Calculated properties

[r2SCAN+rVV10] Ba3P2O8 (0001) deposited on MgPSe3 (0001): work of separation = 0.24 J/m², shortest distance across = 3.45 Å, interface dipole = -0.34 eV